DFT results

Task: estimate the PET-MAD-S 1.6 (machine-learned potential) result for BeSe (beryllium selenide) (space group P4₂/mnm).
Answer: volume of the conventional unit cell (8 atoms) 143.9 Å³

Q: What does DFT (LDA) give for Ca₆SnO₈ (space group Fm3̄m)?
A: The volume of the conventional unit cell is 825.1 Å³, the number of atoms in the cell is 60 and the volume per atom is 13.75 Å³.

Q: What does PBE+U give for Cs₂FeAs₂O₇ (space group Cc)?
A: The volume of the conventional unit cell is 1065 Å³ and the number of formula units Z is 4.

Task: estimate the DFT-r2SCAN result for BiScO₃ (bismuth scandate) (space group R3c).
Answer: volume of the conventional unit cell (hexagonal axes, 30 atoms) 414.4 Å³

Task: estimate the SevenNet-l3i5 (machine-learned potential) result for Ba₂SrHf₃O₉ (space group Cmmm).
Answer: volume of the conventional unit cell (30 atoms) 438.8 Å³

Q: What does DFT-PBEsol give for TaRu2Co3 (space group P3m1)?
A: The volume of the conventional unit cell (6 atoms) is 75.89 Å³ and the volume per atom is 12.65 Å³.

Q: What does DFT-r2SCAN give for BaTiNiP₂ (space group I4̄m2)?
A: The volume of the conventional unit cell is 202.0 Å³, the number of atoms in the cell is 10 and the volume per atom is 20.20 Å³.

Q: What does DFT-r2SCAN give for La₃Ge₆N₁₁ (space group P4bm)?
A: The volume of the conventional unit cell is 568.0 Å³ and the number of formula units Z is 2.